Calculated properties

- trigonal BaBe₂NiB₂O₆F₂ in P-3: HSE magnetic moment 0.14 μB/atom
- cubic Mo-Fe-Pt compound MoFe₄Pt in F-43m: r²SCAN shear modulus 100 GPa, Young's modulus 256 GPa, Poisson ratio 0.28, density 11.1 g/cm³, hydrostatic bulk modulus 194 GPa, universal anisotropy index 0.44
- α-gallium(III) phosphate, fluorine atom occupying an oxygen lattice site (F_O), 6c site (0.13, 0.73, 0.8), most favorable growth conditions for this defect: r2SCAN with HSE06 band edges formation energy with Fermi level at valence band top (charge +1) -2.98 eV, formation energy with Fermi level at valence band top (charge 0) 2.54 eV, formation energy with Fermi level at valence band top (charge -1) 6.05 eV
- rhombohedral Hg₃In₄S (mercury indium sulfide) in R-3m: r2SCAN+rVV10 shear modulus 17 GPa, Young's modulus 44 GPa